[r2SCAN+rVV10] monoclinic Ba₂S₆ScU in P2₁/c: field gradient Vzz (Ba) = -3.95 ×10²¹ V/m², field gradient's asymmetry (Ba) = 0.88, quadrupole coupling size (Ba) = 22.5 MHz, highest NQR line (Ba) = 12.6 MHz, field gradient Vzz (Sc) = 0.34 ×10²¹ V/m², field gradient's asymmetry (Sc) = 0.12
[r2SCAN] trigonal Ca₂Ge₇Pt₁₂ in P-3: field gradient Vzz (Ca) = -0.55 ×10²¹ V/m², field gradient's asymmetry (Ca) = 0.00, quadrupole coupling size (Ca) = 0.543 MHz, highest NQR line (Ca) = 0.116 MHz